| compound | symmetry | theory | remark | result | measured |
|---|---|---|---|---|---|
| LaSi on an AlGaN₂(101̄0) substrate | - | r2SCAN | - | interface energy 0.59 J/m² | - |
| GeSe monolayer in contact with Cu(100) | - | r2SCAN+rVV10 with HSE06 band edges | the sheet didn't stay whole; this method failed a lab check: a barrier's change between two contacts, against spectra | Schottky barrier to the conduction band 0.823 eV; Schottky barrier to the valence band 1.05 eV | - |
| Ba6Ge25 | P4132 | r2SCAN+rVV10 | - | compressional wave velocity vp 3.85 km s⁻¹; transverse sound velocity 2.20 km s⁻¹; Debye temperature TD 250 K | Debye temperature = 250 K (type-IX clathrate, calorimetric, heat capacity) |
| orthorhombic YFe₂SiC | Cmcm, no. 63 | r2SCAN | - | elastic stiffness constant C44 64.9 GPa; elastic stiffness constant C55 123 GPa; elastic stiffness constant C66 84.8 GPa | - |